Simulation summary

Crystal, Space group, Case, Theory, Remark, Result, expt.
tetragonal Zr2Ni2GaBi, #122, at a temperature of 300 K, r²SCAN, -, "κL,a 8.7 W/(m K); lattice thermal conductivity along the b axis 8.7 W/(m K); lattice thermal conductivity along the c axis 7.3 W/(m K)", -
triclinic Hg2HfCl5, #2, -, r2SCAN+rVV10, -, total DOS at the Fermi energy calculated with SOC 0.06 per eV per atom, -
MgCu2HfSe4, I-4, -, PET-OMAD-S (machine-learned potential), -, K0 62 GPa, -
rhombohedral Li6UO6, #166, -, r2SCAN+D4, -, calculated band gap Eg 2.39 eV, -
tetragonal Ba3Sb2O7, #139, -, r²SCAN, -, barium 5d density of states at the Fermi energy per eV per barium atom 0.012; antimony 5s density of states at the Fermi energy per eV per antimony atom 0.28; antimony 5p density of states at the Fermi energy per eV per antimony atom 0.081; oxygen 2p density of states at the Fermi energy per eV per oxygen atom 0.10, -
orthorhombic ordered Mg0.5Hg0.5S, #31, -, HISS, -, calculated Eg (direct) 3.413 eV; harmonic mean of the directional hole effective masses 0.891 m_0; Hill shear modulus 13.37 GPa; Hill Young's modulus EH 36.12 GPa; Hill-averaged Poisson ratio 0.351; polycrystalline longitudinal sound velocity 3.295 km/s, -
chalcocyanite (CuSO4), -, -, r²SCAN, -, distance to the convex hull 0.0 meV atom⁻¹; cohesive energy 4.25 eV/atom; crystal density 3.89 g/cm^3, "cohesive energy 2385.2 kJ/mol (298.15 K, atomisation enthalpy at 298 K), density 3.902 g/cm³ (chalcocyanite, synthetic, from X-ray cell)"
ZnNiFeF6, P42nm, -, r2SCAN+U, -, n-type DOS effective mass 0.31 m_0; CB effective density of states at room temperature 4.3e+18 cm^-3; ΔE to next CB (same spin) 0.37 eV; absolute energy difference between the majority- and minority-spin conduction band edges 0.16 eV; effective hole mass 20 m_0; DOS effective mass m*_DOS (holes) 9.3 m_0, -
tetragonal FePd9Sn2, #123, -, r²SCAN, -, E_f -0.37 eV/atom, -
monoclinic CaTiGe2O7, #5, "+1% biaxial strain in (001), no Poisson relaxation", HSE06+BSE, -, binding energy of the first direct exciton 1.168 eV; energy of the first bright exciton 3.852 eV; 589 nm refractive index with excitonic contributions included 2.107, -
orthorhombic PuPd, #62, "(100) slab, outermost layer Pd, subsurface Pu", r²SCAN, -, directionally averaged tensile surface stress 0.4 N/m, -
BaMn2Se3, Cmcm, -, r2SCAN+rVV10 shifted to the HSE06 gap, -, calculated E_onset − Eg 0.34 eV; threshold energy for direct absorption of 10 per micrometer 3.16 eV; direct-transition absorption coefficient α(589 nm) 0.00 per μm; ideal solar cell efficiency for a 0.5 μm thick absorber with direct absorption only 11.7 %, -
rhombohedral Na2Sn(OH)6, #148, "(01-12) slab, outermost layer H, subsurface O and Na", r2SCAN+rVV10, -, "surface relaxation Δz of the outer H atoms (relative to the slab center, outward positive) 0.14 Å", -
tetragonal ordered Mg0.5Zn0.5S, #115, "Mg vacancy (V_{Mg}), under the most favorable growth conditions for the defect", r2SCAN with HSE06 band edges, further charges may be stable, "defect formation energy ΔHD,q (q = +4, EF = EV) 0.69 eV; defect formation energy ΔHD,q (q = +3, EF = EV) 0.64 eV; defect formation energy ΔHD,q (q = +2, EF = EV) 0.76 eV; defect formation energy ΔHD,q (q = 0, EF = EV) 2.62 eV; defect formation energy ΔHD,q (q = -1, EF = EV) 3.67 eV; defect formation energy ΔHD,q (q = -2, EF = EV) 5.65 eV", -
monoclinic YMnTeO6, #15, -, r2SCAN+U, -, E(VB) − E(VB−1) in the spin channel of the valence-band maximum 0.00 eV, -
trigonal Se, P3121, +2% uniaxial strain along [0001], r2SCANh, -, calculated band gap Eg 1.34 eV, "unstrained Se (gray, helical chains, P3121): band gap 1.84 eV"
Ag2BeSiS4, I-4, -, r²SCAN, -, ⟨ħω_LO⟩ 45 meV, -
TiPtO4, P2/m, -, PBEsol, -, average nearest-neighbor distance at the 6-coordinate Ti site 1.963 Å, -
orthorhombic Zr3AuN, #63, -, r²SCAN, -, worst-axis ρ0λ 26.3 ×10⁻¹⁶ Ω m², -
cubic Al3BN4, #215, "+1% biaxial strain in (110), no Poisson relaxation", MS0, -, calculated Eg (direct) 3.935 eV, -
triclinic NiRh2F12, #2, -, r2SCAN+U+rVV10, -, distance to the convex hull 0.0 meV atom⁻¹; crystal density 4.51 g/cm^3, -
hexagonal CaTa4O11, #182, -, r²SCAN, -, 1D u_rms(Ca) at 0 K 0.051 Å; 1D u_rms(Ta) at 0 K 0.027 Å; 1D u_rms(O) at 0 K 0.055 Å, -
CaCdSi, F-43m, -, TASK, -, calculated band gap Eg 1.19 eV, -
Tm2SiI2, R-3m, -, r2SCAN+rVV10, 4f levels left out, distance to the convex hull 0.0 meV atom⁻¹; crystal density 6.65 g/cm^3; ΔEf with SOC -1.290 eV/atom, -
monoclinic C3H9IGe, #11, -, HSE06+BSE, -, binding energy of the first direct exciton 1.748 eV; 589 nm refractive index with excitonic contributions included 1.846, -
KErO2, R-3m, "Mg on Er's site, in the growth that favours it most", r2SCAN with HSE06 band edges, -, ΔHf (EF = E_VBM + Eg/2) -0.24 eV, -
orthorhombic BaPdPtGa5, #44, -, r²SCAN, -, ωp 4.81 eV; root mean square (RMS) electron velocity on the Fermi surface 7.71 ×10⁵ m/s; figure of merit ρ0λ 17.8 ×10⁻¹⁶ Ω m²; minimum plasma frequency 3.97 eV; maximum plasma energy ħω_p 5.64 eV; product of bulk resistivity and mean free path (ρ0λ) along the optimal axis 13.2 ×10⁻¹⁶ Ω m², -
MgZr2Rh3, P4/mmm, -, PBEsol, -, calculated band gap Eg 0.00 eV, -
tetragonal TaSi2, #139, "(101) slab, outermost layer Si, subsurface Ta", r²SCAN, -, work function 4.90 eV, TaSi2 (P6222): work function 4.71 eV (298 K)
orthorhombic Sr2RhAs, #38, -, r2SCAN+rVV10, -, worst-axis ρ0λ 119 ×10⁻¹⁶ Ω m², -
cubic AgGeSb, #198, -, r²SCAN, -, minimum optical phonon frequency ω_min at the Γ point (imaginary modes negative) 23.22 1/cm, -
monoclinic Rb3NpSe4, #13, -, r2SCAN+rVV10, -, largest spin magnetic moment in an atom-centered sphere 2.67 μB, -